- PuAmO3 (Pnma): HSE06 (remark: HSE06 closes the semilocal gap, though in our runs on magnetic salts it nearly always widened so narrow a gap, so its electrons may have settled in another state) calculated energy gap for one spin direction 5.64 eV
- KCr2F12 (P-1): HSE06 calculated energy gap for one spin direction 4.08 eV
- tetragonal SRO (I4/mcm): HSE06 calculated energy gap for one spin direction 1.41 eV
- SrIn(BO3)2 (R-3): HSE06 calculated energy gap for one spin direction 6.26 eV
- InP₂S₆ (R3): HSE06 calculated energy gap for one spin direction 3.20 eV
- CoTi₄Se₈ (C2/m): HSE06 calculated energy gap for one spin direction 0.58 eV
- CuInCrS₄ (Imma): HSE06 calculated energy gap for one spin direction 2.44 eV
- Mn₂Se₃ (C2/m): HSE06 calculated energy gap for one spin direction 2.00 eV
- Cs₂LaMg₃F₁₂ (R3̄m): HSE06 calculated energy gap for one spin direction 9.53 eV